First-principles data

Calculations on a sulfur substitutional on fluorine (SF) in a sheet of uranyl fluoride (UO₂F₂) (1 of 14 replaced) with r2SCAN (remark: doubtful: the result may have an error that comes from the set-up or the analysis) yield an ionization potential of 8.8 eV.
Calculations on intermetallic YZrRh (P6̄2m) with r2SCAN yield a first-neighbor distance r(Zr–Rh) of 2.62 angstrom and a first-neighbor distance r(Y–Rh) of 2.88 angstrom.
Calculations on Pm-3m ScRh3(100) on P-4m2 AlInAs2(001) [zincblende (100)] with r²SCAN+rVV10 (remark: this method failed a lab check: work of separation) yield an ideal work of separation of 2.53 J/m².
With rVV10, we obtain for a sheet of CrGaSe3 (Cmc21) (1 layer) a cleavage energy E_cl of 0.4 J/m².
Calculations on MgSn₄As₅ (magnesium tin arsenide) (P3m1) with r²SCAN+rVV10 yield a theoretical E_g of 0.0 eV.
With r²SCAN+rVV10, we obtain for hexagonal molybdenum diselenide (0001) with a hexagonal AuSn(0001) overlayer a minimum interfacial distance of 3.09 angstrom.
Calculations on BaSn5Te6 (C2/m) with r²SCAN+rVV10 yield a Ba 5p electron count per atom (filled states) of 6.0, a barium 5p band centre (filled states only, valence band top at zero) of -13.74 eV, a Sn 5s electron count per atom (filled states) of 1.9, a tin 5s band centre (filled states only, valence band top at zero) of -6.21 eV, a Sn 5p electron count per atom (filled states) of 1.9 and a Te 5s electron count per atom (filled states) of 1.8.
With r2SCAN, we obtain for Ga₂AsS (110) (P4/mmm) a work function φ of 4.4 eV.